orthorhombic Sr2PdO3 (strontium palladium oxide) (Immm) by a search for surface states (r²SCAN) (remark: the crystal distorts in a learned potential) -> theoretical extent of unoccupied surface states into the band gap 0.00 eV, theoretical extent of occupied surface states into the band gap 0.00 eV, theoretical total extent of surface states into the band gap 0.00 eV